DFT results

Q: What does HSE06 hybrid DFT give for the (Cl<sub>O</sub> + Li<sub>Ga</sub>) complex in β-gallia (remark: shallow levels aren't counted)?
A: The lowest stable charge is -1 e.

Task: estimate the r²SCAN+U result for KGdFeO<sub>3</sub> (space group Cmcm).
Answer: energy above hull 166 meV/atom and density 4.81 g/cm³

Q: What does r²SCAN+rVV10 give for SrLaAgS<sub>3</sub> (space group P2<sub>1</sub>/m)?
A: The rms displacement at 298 K (La, a) is 0.081 Å, the rms displacement at 298 K (La, b) is 0.078 Å, the rms displacement at 298 K (La, c) is 0.100 Å, the rms displacement at 298 K (S, a) is 0.093 Å, the rms displacement at 298 K (S, b) is 0.094 Å and the rms displacement at 298 K (S, c) is 0.100 Å.

Q: What does r2SCAN meta-GGA give for Ba<sub>2</sub>Ir<sub>2</sub>Ge<sub>2</sub>B (space group C2/m)?
A: The shear modulus is 32.3 GPa, the Young's modulus is 82.4 GPa, the Poisson ratio is 0.28, the density is 8.24 g/cm³, the hydrostatic bulk modulus is 59.7 GPa and the universal anisotropy index is 0.73.